First-principles data

Crystal, Symmetry, Functional, Remark, Result
Y₂CoAl, P4/mmm, OFR2, other calculations of this phase find no net moment, net moment per formula unit 0.80 μB
CaSn₂P₂, P6₃/mmc, r2SCAN meta-GGA, -, net moment 0.00 μB/formula unit
orthorhombic LaScO3, Pnma, r2SCAN meta-GGA, -, net magnetic moment 0.00 μB per formula unit
Re₂SSeTe₂, R3m, HSE06 hybrid DFT, another spin order may be lower, total magnetic moment per formula unit 2.01 μB
Ge₂VSbS₅, P3m1, r2SCAN meta-GGA, another spin order may be lower, magnetic moment per formula unit 2.01 μB
KY(TeO₃)₂, P2₁/c, r2SCAN meta-GGA, -, total magnetic moment per formula unit 0.00 μB
Tl₂Cr₂TiSe₆, C2/m, r²SCAN+rVV10, -, magnetic moment 6.00 μB/formula unit
HfCoAuZn, I-4m2, r2SCAN meta-GGA, -, net magnetic moment 0.00 μB/formula unit
NaSc(SeO₃)₂, P-3, r²SCAN+rVV10, -, magnetic moment 0.00 μB per formula unit
rock-salt KF, -, GGA-PBE, -, net moment per formula unit 0.00 μB
HgCd₂Se₂S, Cmc2₁, HSE06 hybrid DFT, -, net magnetic moment 0.00 μB per formula unit
CsNb₇W₂Si₁₈N₃₆, P-6m2, r2SCAN meta-GGA, -, magnetic moment per formula unit 0.00 μB